Calculated properties

PBE predicts that orthorhombic SnCsClI2 (No. 47) has a volume of the conventional unit cell (5 atoms) of 219.5 Å³.
rev-vdW-DF2 gives tetragonal CuSnO2 (No. 129) a conventional cell volume of 130.6 Å³ and a number of formula units Z of 2.
PBE+D3(BJ) predicts that PbSnO2 (P4mm) has a unit cell volume of 74.61 Å³ and a number of atoms in the cell of 4.
r²SCAN gives Ti5Pt5AlGe2Si2 (I-4m2) a volume of the unit cell of 519.9 Å³ and a number of formula units Z of 2.
PBEsol gives orthorhombic NiPdCo3 (No. 63) a cell volume (20 atoms) of 228.0 Å³ and a volume per atom of 11.40 Å³.
PET-OMAD-S (machine-learned potential) gives orthorhombic Pd2VZrSi4 (No. 47) a volume of the unit cell (8 atoms) of 113.2 Å³.
LDA gives ScZn2Sb (I4/mmm) a unit cell volume (8 atoms) of 143.0 Å³ and a volume per atom of 17.88 Å³.
r²SCAN gives Sb2SeSTe (Cc) a unit cell volume (Z = 4) of 672.9 Å³.
r²SCAN predicts that α-zinc borate phosphate has a unit cell volume of 526.1 Å³, a number of formula units Z of 4 and a volume per atom of 10.96 Å³.
r2SCAN+rVV10 gives InSiS3 (C2/m) a unit cell volume (20 atoms) of 437.8 Å³ and a volume per atom of 21.89 Å³.
r2SCAN+rVV10 gives rhombohedral In2AsTe (No. 166) a unit cell volume (hexagonal axes) of 309.0 Å³, a number of atoms in the cell of 12 and a volume per atom of 25.75 Å³.
r²SCAN gives PbCd6O8 (Fm-3m) a volume of the unit cell of 836.4 Å³ and a number of formula units Z of 4.
PET-OMAD-S (machine-learned potential) gives tetragonal potassium thiogallate (KGaS2) (No. 140) a cell volume of 360.4 Å³, a number of formula units Z of 4 and a volume per atom of 22.52 Å³.
PBE+U predicts that tetragonal Mn2GdSrO5 (No. 139) has a conventional cell volume of 487.4 Å³, a number of formula units Z of 4 and a volume per atom of 13.54 Å³.
MS0 predicts that HfPtAl (P63/mmc) has a cell volume of 99.33 Å³ and a number of formula units Z of 2.
r²SCAN predicts that hexagonal TaMn5 (No. 189) has a conventional cell volume (6 atoms) of 93.08 Å³.
MEAM (force field) predicts that 4H diamond (carbon) (No. 194) has a cell volume (8 atoms) of 45.03 Å³.
LDA predicts that MgZnS2 (R-3m) has a unit cell volume (hexagonal axes) of 260.2 Å³ and a number of formula units Z of 3.
r²SCAN gives Ni4AlSi2 (P21/m) a unit-cell volume (14 atoms) of 160.9 Å³.
r2SCAN+rVV10 gives tetragonal KTeSe (No. 122) a unit cell volume (Z = 16) of 1678 Å³.
r²SCAN gives tetragonal AlCd2CuSe4 (No. 121) a volume of the unit cell of 400.3 Å³ and a number of formula units Z of 2.
r²SCAN gives orthorhombic In2Na (No. 74) a conventional cell volume of 326.8 Å³ and a number of formula units Z of 4.
SCAN+rVV10 predicts that D022 Pt3V (No. 139) has a unit cell volume (Z = 2) of 113.2 Å³.
HSEsol predicts that orthorhombic PtRb2BrCl3 (No. 38) has a unit cell volume of 459.1 Å³, a number of atoms in the cell of 14 and a volume per atom of 32.79 Å³.